Computed values

RbCd4As3 (space group R-3m)
functional: r²SCAN+rVV10
bulk modulus: 42 GPa